| crystal | symmetry | theory | result |
|---|---|---|---|
| YLuSc2O6 | R3 | SevenNet-0 (machine-learned potential) | volume of the unit cell (hexagonal axes, Z = 3) 408.4 Å³ |
| Sr2In3PaSe6 | C2/m | r2SCAN+rVV10 | cell volume (24 atoms) 729.6 Å³; volume per atom 30.40 Å³ |
| AuZr₇O₁₆ | P1 | r2SCAN | unit cell volume 273.8 Å³; number of formula units Z 1 |
| SnBi | I-4m2 | r2SCAN+rVV10 | cell volume V 121.4 Å³; number of formula units Z 2 |
| ordered MnSb₀.₇₅As₀.₂₅ | P-6m2 | PBE | volume of the unit cell (8 atoms) 153.6 Å³; volume per atom 19.20 Å³ |
| Na2InSbI3Br3 | P1 | MACE-MPA-0 (machine-learned potential) | volume of the unit cell (10 atoms) 395.1 Å³ |
| PdPtIn₂ | Fm-3m | r2SCAN | volume of the unit cell (16 atoms) 280.8 Å³ |
| Au₂Ni₃Sn₂ | R-3m | AM05 | volume of the conventional unit cell (hexagonal axes, Z = 3) 322.0 Å³; volume per atom 15.33 Å³ |
| Pd₂AlSn | P2₁/c | r2SCAN | unit-cell volume 277.7 Å³; number of formula units Z 4; volume per atom 17.36 Å³ |
| MnRuRhSb | F-43m | r2SCAN | unit cell volume (16 atoms) 242.7 Å³ |
| K2NiF4-type Rb₂ZnF₄ | I4/mmm | vdW-DF2 | unit cell volume 253.0 Å³; number of atoms in the cell 14; volume per atom 18.07 Å³ |
| Ti2WNi | P4/mmm | r2SCAN | conventional cell volume 58.76 Å³; number of atoms in the cell 4 |
| HfTa₄ | C2/m | PBEsol | unit cell volume 183.0 Å³; number of atoms in the cell 10; volume per atom 18.30 Å³ |
| GeF2 | P212121 | LDA | unit cell volume 166.2 Å³; number of formula units Z 4; volume per atom 13.85 Å³ |
| Mn₂VS₄ | C2/m | SevenNet-0 (machine-learned potential) | volume of the unit cell 210.2 Å³; number of formula units Z 2 |
| KBiS₂ | R-3m | r2SCAN | conventional cell volume (hexagonal axes, Z = 3) 327.4 Å³ |